Calculations on interstitial H in amorphous InGaZnO4 (mean over sites, Fermi level at the valence band's top, against H2 molecules) with r²SCAN (remark: the same calculation in HSE06 failed its lab check; a learned potential made the glass; only 5 of 12 sites gave a value) yield an E_f (q = -1) of 2.83 eV.
Calculations on a K interstitial (K_{i}) in melt-quenched amorphous gallium-oxygen (40 at.% Ga and 60 at.% O) (mean over sites, Fermi level at the valence band's top, against bcc K) with r²SCAN (remark: the same calculation in HSE06 failed its lab check; a learned potential made the glass) yield an E_f (q = +1) of -2.78 eV.